Calculated properties

Q: What does r2SCAN with HSE06 band edges give for N on O's site in KNaNdTaO5 (P4/nmm) (site 2c at 0.25 0.25 0.97, in the growth that favours it most)?
A: The formation energy at the VBM for charge state +2 is -0.86 eV, the formation energy at the VBM for charge state 0 is 2.11 eV and the formation energy at the VBM for charge state -1 is 4.02 eV.

Q: What does r2SCAN with HSE06 band edges give for Br on Te's site in OsTe2 (Pnnm) (in the growth that favours it most)?
A: The formation energy at the VBM for charge state +1 is 1.60 eV, the formation energy at the VBM for charge state 0 is 2.27 eV and the formation energy at the VBM for charge state -1 is 3.23 eV.

Q: What does r2SCAN with HSE06 band edges give for the Cr interstitial in Dy2O3 (Ia-3, cubic) (defect formation energy minimized over growth conditions) (remark: further charges may be stable)?
A: The formation energy at the VBM for charge state +6 is -6.61 eV, the formation energy at the VBM for charge state +5 is -7.43 eV, the formation energy at the VBM for charge state +4 is -7.44 eV, the formation energy at the VBM for charge state +3 is -6.72 eV, the formation energy at the VBM for charge state +2 is -3.57 eV and the formation energy at the VBM for charge state +1 is 0.38 eV.

Q: What does r2SCAN+rVV10 with HSE06 band edges give for a Sb dopant on a Te site in Y2Te3 (R-3m, rhombohedral) (at (0, 0, 0) on Wyckoff site 3a, growth optimized to form this defect)?
A: The formation energy at the VBM for charge state +1 is 1.80 eV, the formation energy at the VBM for charge state 0 is 1.46 eV and the formation energy at the VBM for charge state -1 is 1.51 eV.

Task: estimate the r2SCAN with HSE06 band edges result for the H interstitial in spinel ZnSc2O4 (defect formation energy minimized over growth conditions).
Answer: formation energy at the VBM for charge state +1 -1.63 eV and formation energy at the VBM for charge state -1 6.42 eV

Task: estimate the r2SCAN with HSE06 band edges result for a Br dopant on a S site in FeSbS (P21/c, monoclinic) (defect formation energy minimized over growth conditions).
Answer: formation energy at the VBM for charge state +1 1.06 eV, formation energy at the VBM for charge state 0 1.76 eV and formation energy at the VBM for charge state -1 3.02 eV

Task: estimate the r2SCAN with HSE06 band edges result for a Si dopant on a N site in Be2PN3 (Cmc21, orthorhombic) (at (0, 0.35, 0.86) on Wyckoff site 4a, growth optimized to form this defect) (remark: further charges may be stable).
Answer: formation energy at the VBM for charge state +2 3.63 eV, formation energy at the VBM for charge state +1 5.92 eV, formation energy at the VBM for charge state 0 8.37 eV and formation energy at the VBM for charge state -1 12.13 eV

Task: estimate the r2SCAN with HSE06 band edges result for a Sc vacancy in perovskite YScO3 (defect formation energy minimized over growth conditions) (remark: further charges may be stable).
Answer: formation energy at the VBM for charge state +1 4.56 eV, formation energy at the VBM for charge state 0 6.24 eV, formation energy at the VBM for charge state -1 7.43 eV, formation energy at the VBM for charge state -2 8.23 eV and formation energy at the VBM for charge state -3 9.62 eV

Task: estimate the r2SCAN with HSE06 band edges result for the Cu interstitial in type-II clathrate Ge (Fd-3m, cubic) (defect formation energy minimized over growth conditions).
Answer: formation energy at the VBM for charge state +1 -0.11 eV, formation energy at the VBM for charge state 0 1.29 eV and formation energy at the VBM for charge state -1 3.48 eV

Task: estimate the r2SCAN with HSE06 band edges result for antisite Si on the Zr sublattice in ZrSi2O6 (C2/c, monoclinic) (defect formation energy minimized over growth conditions) (remark: further charges may be stable).
Answer: formation energy at the VBM for charge state +1 0.76 eV and formation energy at the VBM for charge state 0 2.03 eV

Q: What does r2SCAN+rVV10 with HSE06 band edges give for antisite Ta on the Cu sublattice in Tl3Cu3Ta2S8 (C2, monoclinic) (4c site (0.13, 0.25, 0.68), most favorable growth conditions for this defect)?
A: The formation energy at the VBM for charge state -3 is 11.15 eV and the formation energy at the VBM for charge state -4 is 14.23 eV.

Q: What does r2SCAN with HSE06 band edges give for a Zn vacancy in Ca2CuZn2P3 (P63/mmc, hexagonal) (defect formation energy minimized over growth conditions) (remark: further charges may be stable)?
A: The formation energy at the VBM for charge state -2 is 0.90 eV.